First-principles data

diaboleite (Pb₂Cu(OH)₄Cl₂) by r2SCAN+U+rVV10 → Vzz(O) 10.1 ×10²¹ V/m², η of the EFG at O 0.18, O quadrupolar coupling constant CQ (absolute value) 6.27 MHz, highest ν_NQR(O) 1.87 MHz, Vzz(H) 4.00 ×10²¹ V/m², η of the EFG at H 0.00
Nb₂SiS₁₀ (P2₁2₁2) by r2SCAN+rVV10 → Vzz(Si) 1.89 ×10²¹ V/m², η of the EFG at Si 0.99
Mg₂RhIn₂ (Ibam) by r²SCAN → Vzz(Mg) -1.63 ×10²¹ V/m², η of the EFG at Mg 0.51, Mg quadrupolar coupling constant CQ (absolute value) 7.87 MHz, highest ν_NQR(Mg) 2.25 MHz, Vzz(Rh) -7.81 ×10²¹ V/m², η of the EFG at Rh 0.43
Rb2LiVF6 (Fm-3m) by r2SCAN+U → Vzz(Rb) 0.35 ×10²¹ V/m², η of the EFG at Rb 0.00, Rb quadrupolar coupling constant CQ (absolute value) 1.12 MHz, highest ν_NQR(Rb) 0.558 MHz, Vzz(Li) 0.00 ×10²¹ V/m², Vzz(V) 8.39 ×10²¹ V/m²
CeCdAsO (P4/nmm) by r²SCAN → Vzz(O) 0.31 ×10²¹ V/m², η of the EFG at O 0.22, O quadrupolar coupling constant CQ (absolute value) 0.192 MHz, highest ν_NQR(O) 0.057 MHz
Ta₂Ru₅Ge (Pbam) by r²SCAN → Vzz(Ta) -7.45 ×10²¹ V/m², η of the EFG at Ta 0.17, Ta quadrupolar coupling constant CQ (absolute value) 571 MHz, highest ν_NQR(Ta) 122 MHz, Vzz(Ge) 6.22 ×10²¹ V/m², η of the EFG at Ge 0.49
Ca2CoRu3Ge4 (P-4m2) by r²SCAN → Vzz(Ca) -2.98 ×10²¹ V/m², η of the EFG at Ca 0.10, Ca quadrupolar coupling constant CQ (absolute value) 2.94 MHz, highest ν_NQR(Ca) 0.630 MHz, Vzz(Co) -1.26 ×10²¹ V/m², η of the EFG at Co 0.21
BaSr₂Au (Cmcm) by r2SCAN+rVV10 → Vzz(Ba) -7.02 ×10²¹ V/m², η of the EFG at Ba 0.57, Ba quadrupolar coupling constant CQ (absolute value) 40.0 MHz, highest ν_NQR(Ba) 21.1 MHz, Vzz(Sr) 1.58 ×10²¹ V/m², η of the EFG at Sr 0.17